DFT results

MnCoPt2Ni2 (space group P2/m), (001) surface, 12.7-Å-thick slab | SevenNet-0 (machine-learned potential) | specific surface energy: 1.12 J/m^2